DFT results

Compound	Space group	Case	Method	Result
SnZrSr₂O₆	P2₁/c	-	r²SCAN	percent change of axes for 1 percent of volume (a) 0.32; percent change of axes for 1 percent of volume (b) 0.35; percent change of axes for 1 percent of volume (c) 0.33
Mn₁₂O₇F₁₇	P1	-	r2SCAN+U	distance to the next valence band of its spin 0.15 eV
La5P4S	I4/mmm	-	r2SCAN+rVV10	volume 27.2 Å³/atom
(001) W₂Ta₃C₅ surface	Immm	15.5 Å thick	GGA-PBEsol	density of states within about 0.2 eV of the Fermi level 0.393 states/eV per atom